Na3B6O10Cl (space group P212121) | r²SCAN | hydrostatic bulk modulus: 38.0 GPa
Nb3Pd2 (space group I4/mmm), -3% biaxial strain in the (001) plane | PET-OMat-S (machine-learned potential) | energy relative to the unstrained cell: 34.08 meV/atom | mean in-plane stress, positive in tension: -10.77 GPa
CdAl4Sb4S (space group R3m), (11-20) surface, 8.7 Å film | HSE06 | mean distance to the nearest neighbour: 2.558 Å | distance between the film's outermost nuclei: 7.179 Å | shortest distance between two atoms: 2.200 Å
YScNiIr (space group F-43m) | r²SCAN | interband ε2 (3 eV): 9.7 | interband ε2 (5 eV): 10
Y3CrGa3Ge2 (space group P-62m) | r²SCAN | bulk modulus: 83 GPa
Ga2CdAu2La (space group P-3m1), -1.5% uniaxial strain along [0001] | MACE-MPA-0 (machine-learned potential) | volume: 21.4 Å³/atom
Rb2AuCuTe2 (space group C2/m) | HSE06 | lattice constant a: 16.34 Å | lattice constant b: 5.448 Å | lattice constant c: 5.456 Å | density: 4.696 g/cm³ | mean distance to the nearest neighbour: 2.918 Å | β of the conventional cell: 90.11 °
BaSi7N10 (space group Pc), N on Si's site, site 2a at 0.42 0.03 0.34, in the growth that favours it most | r²SCAN with HSE06 band edges (remark: further charges may be stable) | formation energy with Fermi level at valence band top (charge +1): 6.87 eV | formation energy with Fermi level at valence band top (charge 0): 8.44 eV | formation energy with Fermi level at valence band top (charge -1): 9.77 eV | formation energy with Fermi level at valence band top (charge -2): 13.08 eV | formation energy with Fermi level at valence band top (charge -3): 16.85 eV